Calculated properties

Y10C3Bi4 in I4/mmm / r2SCAN+rVV10 / Y 4d projected DOS at the Fermi level (states/eV per Y atom): 0.89 / C 2p projected DOS at the Fermi level (states/eV per C atom): 0.10 / Bi 6s projected DOS at the Fermi level (states/eV per Bi atom): 0.024 / Bi 6p projected DOS at the Fermi level (states/eV per Bi atom): 0.097